First-principles data

Task: estimate the hybrid DFT (HSE06) result for Ru_Sc in wolframite-type scandium orthotantalate (1 out of 4).
Answer: a-axis lattice constant 4.762 angstrom, lattice constant b 5.677 angstrom, lattice constant c 5.104 angstrom, average distance from the dopant site to its 6 nearest neighbors 2.060 angstrom and change in average atomic volume -1.014 %

Q: What does DFT (r2SCAN) give for orthorhombic V4SiC2 (Cmcm, No. 63)?
A: The average volume per atom is 10.8 Å^3/atom.